- BaGa$_{2}$LaPd$_{2}$ (P$\bar{3}$m1, trigonal): hybrid DFT (HSE06) density of states N(E) averaged over approximately E$_{F}$ ± 0.2 eV 0.580 states/eV per atom
- SrTiSb (I4/mmm), +1% biaxial strain in the (110) plane, other dimensions held: DFT (r2SCAN) density of states N(E) averaged over approximately E$_{F}$ ± 0.2 eV 0.957 states/eV per atom, elastic strain energy 1.893 meV per atom, average in-plane normal stress (+ tensile, − compressive) 1.068 GPa
- AsMnNb (P$\bar{6}$2m, hexagonal): hybrid DFT (HSE06) (remark: not the ground state) density of states N(E) averaged over approximately E$_{F}$ ± 0.2 eV 0.411 states/eV per atom, spin polarization P close to the Fermi level -23.18 %, largest on-site spin moment 3.681 μ_B
- S$_{3}$TaTeW (P3m1, trigonal), +2% strain applied along the [1$\bar{1}$00] axis: rVV10 density of states N(E) averaged over approximately E$_{F}$ ± 0.2 eV 0.478 states/eV per atom, elastic strain energy 4.300 meV per atom, σ (uniaxial, tension positive) 3.187 GPa
- Sn2GeC5 (Pm): HISS density of states N(E) averaged over approximately E$_{F}$ ± 0.2 eV 0.149 states/eV per atom
- AlFe$_{3}$Si$_{2}$(110) surface (P4/mmm, tetragonal), 7.8-Å-thick slab: DFT (PBEsol) density of states N(E) averaged over approximately E$_{F}$ ± 0.2 eV 0.877 states/eV per atom, spin polarization P close to the Fermi level -43.48 %, largest on-site spin moment 0.936 μ_B
- Ca$_{2}$HfIr$_{4}$Ti$_{3}$ (C222, orthorhombic), in the unit cell of Ca$_{2}$HfZr$_{3}$Ir$_{4}$: DFT (PBEsol) density of states N(E) averaged over approximately E$_{F}$ ± 0.2 eV 0.872 states/eV per atom
- MgNZr$_{3}$ (Pmmm, orthorhombic): DFT (r2SCAN) density of states N(E) averaged over approximately E$_{F}$ ± 0.2 eV 0.500 states/eV per atom
- Al$_{5}$Co$_{4}$Pt (P4/mmm, tetragonal): hybrid DFT (HSE06) density of states N(E) averaged over approximately E$_{F}$ ± 0.2 eV 0.130 states/eV per atom
- As$_{2}$SSc$_{3}$ (P$\bar{3}$m1, trigonal), (0001)-plane biaxial strain: +3.6%, cell clamped out of plane: hybrid DFT (HSE06) density of states N(E) averaged over approximately E$_{F}$ ± 0.2 eV 0.271 states/eV per atom, elastic strain energy 33.03 meV per atom, average in-plane normal stress (+ tensile, − compressive) 6.978 GPa
- Hf$_{6}$Se$_{3}$Te (Amm2, orthorhombic): HSE06+D3(BJ) density of states N(E) averaged over approximately E$_{F}$ ± 0.2 eV 0.270 states/eV per atom
- Ag$_{2}$Au$_{5}$Mn (I4/mmm, tetragonal): r²SCAN+rVV10 density of states N(E) averaged over approximately E$_{F}$ ± 0.2 eV 0.285 states/eV per atom, spin polarization P close to the Fermi level -6.38 %, largest on-site spin moment 4.418 μ_B, orbital moment m$_{orb}$ of the most strongly magnetic element -0.005 μ_B
- YNi4Ga (Cmmm): DFT (PBEsol) density of states N(E) averaged over approximately E$_{F}$ ± 0.2 eV 0.567 states/eV per atom, modulus of rigidity (Hill average) 73.10 GPa, E$_{Hill}$ 190.1 GPa, Poisson's ratio (Hill) 0.300, v$_{L}$ (polycrystal) 5.649 km/s, transverse sound velocity v$_{t}$ of the polycrystalline aggregate 3.020 km/s
- AlCW$_{2}$ (P6$_{3}$/mmc, hexagonal), (10$\bar{1}$0) in-plane biaxial strain of -1.5%: r²SCAN+D3(BJ) density of states N(E) averaged over approximately E$_{F}$ ± 0.2 eV 0.617 states/eV per atom, elastic strain energy 6.922 meV per atom, average in-plane normal stress (+ tensile, − compressive) -5.601 GPa
- Nb$_{3}$Se (Pm$\bar{3}$n, cubic): MS-PBEl density of states N(E) averaged over approximately E$_{F}$ ± 0.2 eV 0.606 states/eV per atom
- Ag$_{2}$SbSn (R$\bar{3}$m, rhombohedral): DFT (LDA) density of states N(E) averaged over approximately E$_{F}$ ± 0.2 eV 0.377 states/eV per atom, average band velocity magnitude at E$_{F}$ 10.37 10⁵ m/s
- Ag$_{2}$In, (001) film, film thickness ca. 12 Å, {0001} surface in the underlying hexagonal setting: hybrid DFT (HSE06) density of states N(E) averaged over approximately E$_{F}$ ± 0.2 eV 0.239 states/eV per atom
- Cr$_{3}$V (Fm$\bar{3}$m, cubic): DFT (LDA) density of states N(E) averaged over approximately E$_{F}$ ± 0.2 eV 0.548 states/eV per atom, average band velocity magnitude at E$_{F}$ 5.251 10⁵ m/s
- AlIn$_{2}$NSb$_{2}$ (P3m1, trigonal), under 6 GPa: DFT (PBEsol) density of states N(E) averaged over approximately E$_{F}$ ± 0.2 eV 0.236 states/eV per atom, direction-averaged Drude plasma frequency 2.523 eV, Drude plasma frequency for light polarized in the basal plane 2.817 eV, free-carrier plasma energy in the c direction 1.797 eV, directionally averaged resistivity–mean free path product 48.52 10⁻¹⁶ Ω m², resistivity–mean free path product in the basal plane 40.34 10⁻¹⁶ Ω m²
- Al$_{2}$CuTi (R3m, rhombohedral): OFR2 density of states N(E) averaged over approximately E$_{F}$ ± 0.2 eV 0.402 states/eV per atom
- HfN$_{4}$Zr$_{3}$(110) surface (P4/mmm, tetragonal), 11.4-Å-thick slab: DFT (r2SCAN) (remark: doubtful) density of states N(E) averaged over approximately E$_{F}$ ± 0.2 eV 0.302 states/eV per atom
- CaGaN (P4/nmm, tetragonal): r²SCAN+D3(BJ) density of states N(E) averaged over approximately E$_{F}$ ± 0.2 eV 0.139 states/eV per atom
- Cd$_{3}$Se$_{2}$Sn$_{2}$Te$_{3}$ (C2/m, monoclinic): DFT (PBEsol) density of states N(E) averaged over approximately E$_{F}$ ± 0.2 eV 0.171 states/eV per atom, modulus of rigidity (Hill average) 22.30 GPa, E$_{Hill}$ 58.45 GPa, Poisson's ratio (Hill) 0.310, v$_{L}$ (polycrystal) 3.418 km/s, transverse sound velocity v$_{t}$ of the polycrystalline aggregate 1.792 km/s
- AuPdSb$_{2}$Sn$_{6}$(100) surface (C2, monoclinic), 5.8-Å-thick slab: hybrid DFT (HSE06) density of states N(E) averaged over approximately E$_{F}$ ± 0.2 eV 0.385 states/eV per atom
- IrO$_{4}$Ru (Cmmm, orthorhombic): hybrid DFT (HSE06) density of states N(E) averaged over approximately E$_{F}$ ± 0.2 eV 0.317 states/eV per atom
- C$_{3}$Hf$_{2}$Nb$_{2}$(001) surface (C2/m, monoclinic), 16.0-Å-thick slab: rev-vdW-DF2 density of states N(E) averaged over approximately E$_{F}$ ± 0.2 eV 0.511 states/eV per atom
- CuNi$_{2}$Ru (P$\bar{6}$m2, hexagonal), (11$\bar{2}$0) in-plane biaxial strain of -0.5%: DFT (r2SCAN) density of states N(E) averaged over approximately E$_{F}$ ± 0.2 eV 0.962 states/eV per atom, average band velocity magnitude at E$_{F}$ 3.519 10⁵ m/s, elastic strain energy 0.705 meV per atom, average in-plane normal stress (+ tensile, − compressive) -1.964 GPa
- MoSiTa$_{2}$ (Ama2, orthorhombic): DFT (PBEsol) (remark: doubtful: the average over energy may be far from the value at the Fermi level itself, and can even change the other way) density of states N(E) averaged over approximately E$_{F}$ ± 0.2 eV 0.514 states/eV per atom
- LaMgNi$_{2}$Sb$_{2}$ (P$\bar{3}$m1, trigonal): MS0 density of states N(E) averaged over approximately E$_{F}$ ± 0.2 eV 0.464 states/eV per atom
- CuPtRuTa (Pmmm, orthorhombic): DFT (PBEsol) density of states N(E) averaged over approximately E$_{F}$ ± 0.2 eV 0.204 states/eV per atom, average band velocity magnitude at E$_{F}$ 4.962 10⁵ m/s
- HfMgPd$_{2}$ (Fm$\bar{3}$m, cubic), (111) in-plane biaxial strain of +3%: AM05 density of states N(E) averaged over approximately E$_{F}$ ± 0.2 eV 0.576 states/eV per atom, average band velocity magnitude at E$_{F}$ 5.941 10⁵ m/s, elastic strain energy 20.38 meV per atom, average in-plane normal stress (+ tensile, − compressive) 6.345 GPa
- SbSrZr (I4/mmm, tetragonal), (001) in-plane biaxial strain of +3.6%: DFT (r2SCAN) density of states N(E) averaged over approximately E$_{F}$ ± 0.2 eV 0.998 states/eV per atom, elastic strain energy 21.09 meV per atom, average in-plane normal stress (+ tensile, − compressive) 3.007 GPa